DFT results

| crystal | space group | system | theory | remark | result |
|---|---|---|---|---|---|
| ThSO₆H₂ | Pnma | - | DFT (r2SCAN) | - | ion-clamped dielectric constant 2.83; vibrational part of the static dielectric constant 6.13; refractive index n 1.68; birefringence magnitude 0.029; reflectance in the transparent region below the gap 0.065; electronic polarizability 11.5 Å³ per formula unit |
| MoWTaN₃ | R3 | - | DFT-PBEsol | - | C33 780.2 GPa; C44 164.0 GPa; free-carrier plasma energy averaged over all directions 6.254 eV; bare in-plane plasma frequency ω_p,ab 6.017 eV; intraband plasma energy for polarisation parallel to the c axis 6.703 eV; mean ρ_0 × λ over crystal directions 7.263 10⁻¹⁶ Ω m² |
| Cd₃V | Pm3̄m | with the lattice vectors of NbCd₃ | MACE-MPA-0 (machine-learned potential) | - | G_H 25.46 GPa; Hill-averaged Young's modulus 67.85 GPa; C11 87.17 GPa; C12 57.66 GPa; C44 36.68 GPa; Poisson's ratio (Hill) 0.333 |
| Hf3Co2Ir | Cmmm | - | r2SCAN+SOC | - | orbital moment per Co atom (M ∥ c) 0.070 μ_B; orbital moment μ_L of Co for b-axis magnetisation 0.069 μ_B |
| TcPbF₆ | C2/m | - | DFT (r2SCAN) | - | electron effective mass along b 25 m_e; electron effective mass along the a axis 45 m_e |
| AlNb | Cmcm | - | r2SCAN-L | - | E_form -0.31 eV/atom |
| skutterudite Co2Ge3Te3 | R-3 | F on Te's site, site 18f at 0.02 0.18 0.33, in the growth that favours it most | r2SCAN with HSE06 band edges | further charges may be stable | defect formation energy of the +1 charge state for E_F at the valence band edge 1.64 eV; defect formation energy of the 0 charge state for E_F at the valence band edge 2.73 eV |
| Al₈Cu₄Er | I4/mmm | - | DFT (r2SCAN) | - | unscreened free-carrier plasma energy ħω_p 4.49 eV; lowest bare plasma energy over all polarisations 4.42 eV; lowest plasmon excitation energy 16.40 eV; −ε_1/ε_2 at 633 nm 0.11; solar absorptance of an opaque sample 32 %; luminous transmittance T_lum for a 10 nm thin film 12 % |
| AgCd2AlO4 | I-42m | - | HSE06+SOC | - | relaxation-time-normalized electrical conductivity of the undoped crystal at 900 K 0.0035 ×10¹⁸ per Ω m s |
| UCa₃O₆ | P2₁/c | - | hybrid DFT (HSE06) | - | net magnetization 0.00 μB/atom |
| P63/mmc Be(0001) on I-42d CuAlSe2(110) | - | - | r2SCAN+rVV10 with HSE06 band edges | this method failed a lab check: a barrier's change between two metals on one substrate | Φ_Bn 0.87 eV; Φ_Bp 1.44 eV |
| a-W₂₅O₇₅ | - | P(O), mean across sites | hybrid DFT (HSE06) | this method failed its lab check; a learned potential made the glass; only 2 of 6 sites gave a value | effective correlation energy U_eff at q = 0 -0.22 eV |
| Sr3Cu2Zn4 | P-6m2 | - | DFT (r2SCAN) | - | theoretical bandgap energy 0.00 eV |
| ordered Sr₀.₅Ca₀.₅AgP | P3̄m1 | T = 300 K | DFT (r2SCAN) | - | median free path of the heat carriers 14 nm; median v_g (heat carriers) 2.0 km/s; median phonon scattering time for heat-carrying modes 6.9 ps |
| BeCd₃Te₄ | I4̄2m | - | r2SCAN+rVV10 | - | electric field gradient V_zz at Be 0.00 ×10²¹ V/m²; electric field gradient V_zz at Te 2.31 ×10²¹ V/m²; electric field gradient asymmetry η at the tellurium nucleus 0.93 |
| LaSrSi₄ | I4̄m2 | Ba(Sr), substituted fraction x = 1/9 | hybrid DFT (HSE06) | doubtful: it includes the strain energy of another functional's geometry | ΔE_sub 0.18 eV |
| PaTl₂RbTe₄ | P2/m | - | hybrid DFT (HSE06) | - | theoretical smallest direct band-gap energy E_g,dir 1.33 eV; theoretical band gap including spin-orbit coupling 0.64 eV; theoretical minimum direct band gap with spin-orbit coupling 1.08 eV |
| FeNb₂Hf | Cmcm | - | DFT (r2SCAN) | - | unsigned on-site spin magnetic moment (Fe, w/ SOC) 1.01 μ_B; total spin moment M_spin with spin–orbit coupling (SOC) 0.64 μB per formula unit |
| PdMnP | P4/nmm | - | DFT (r2SCAN) | - | shear modulus of elasticity 48.2 GPa; Young's modulus 131 GPa; Poisson's ratio 0.36; crystal density 7.99 g cm⁻³; bulk modulus B 150 GPa; universal elastic anisotropy (A_U) 0.50 |
| Bi₂In₃Mg | I4₁/amd | - | r2SCAN+rVV10 | - | plasma energy 4.47 eV; Fermi velocity v_F (rms) 7.29 ×10⁵ m/s; ρλ 19.3 ×10⁻¹⁶ Ω m²; lowest Drude plasma frequency 3.75 eV; ω_p,max 4.79 eV; ρλ along the most favorable axis 16.7 ×10⁻¹⁶ Ω m² |
| TbZn(110) [Pm3̄m] on top of SnS(100) [Pnma] | - | - | r2SCAN+rVV10 | this method failed a lab check: work of separation | W_sep 1.70 J/m2 |
| Sn₂Co₂Hf₇ | Imm2 | - | DFT (r2SCAN) | - | mean Bader effective charge Q_B of Hf 1.05 e; mean Bader effective charge Q_B of Co -2.22 e; mean Bader effective charge Q_B of Sn -1.45 e |
| D019 AlTi₃ | - | (101̄0) in-plane biaxial strain of -1.2% | r2SCAN+D3(BJ)-ATM | - | energy relative to the unstrained structure 3.355 meV atom⁻¹; average in-plane stress (tensile positive) -2.855 GPa |
| Ir₁₂Mg₂P₇ | P6̄ | - | DFT (r2SCAN) | - | reflectivity (450 nm) 49 %; reflectivity (550 nm) 46 %; reflectivity (633 nm) 48 %; reflectivity (650 nm) 48 % |
| HgPb₄Se₂Te₃ | I4mm | - | r2SCAN+rVV10 | - | theoretical bandgap energy 0.00 eV |
| Pt₃Co₄Fe | Immm | - | DFT (r2SCAN) | metallic, and in good metals electrons carry most of the heat | ratio of bulk modulus to shear modulus 2.38; longitudinal wave speed c_L 4.96 km/s; transverse acoustic velocity 2.57 km/s; mean acoustic wave velocity 2.88 km/s; Debye characteristic temperature 366 K; amorphous limit of the lattice thermal conductivity 1.0 W m-1 K-1 |
| MgFeO₄B | Pnma | - | r2SCAN+U shifted to the HSE06 gap | - | RI at 589 nm (along a) 1.94; refractive index for 589 nm light polarised parallel to the b-axis 1.96; index of refraction for c-polarized light (589 nm) 1.92 |
| ordered Mg₀.₆Hg₀.₂Zn₀.₂Te | R3m | - | hybrid DFT (HSE06) | - | theoretical bandgap energy 1.48 eV |
| Ba₂ZrO₆Te | Cm | - | r2SCAN with independent particles and HSE06's gap, at long wavelengths | - | Δn(ω→0) in the IPA 0.060; static refractive index in the independent-particle approximation 2.13 |
| ilmenite SnTiO₃ | - | - | r2SCAN+rVV10 and r2SCAN | - | Fröhlich coupling constant α for holes 1.19; hole polaron binding energy 87 meV; polaron-renormalised hole mass 0.55 m_e; mean energy of the longitudinal polar phonons 73 meV |
| Bi₂Ba₅OTe | P4/mmm | - | r2SCAN+rVV10 | - | second-order elastic constant C11 67.9 GPa; second-order elastic constant C12 21.2 GPa; second-order elastic constant C13 17.8 GPa; second-order elastic constant C33 62.8 GPa; second-order elastic constant C44 14.9 GPa; second-order elastic constant C66 25.6 GPa |
| CoMnLa₂Si₆ | Amm2 | - | DFT (r2SCAN) | - | crystal density 5.445 g cm⁻³; nearest-neighbor distance averaged over all atoms 2.432 Å; a-axis lattice constant 5.928 Å; b-axis lattice constant 5.911 Å; unit-cell parameter c 9.751 Å; mean Mn–neighbor distance (5 nearest neighbors) 2.297 Å |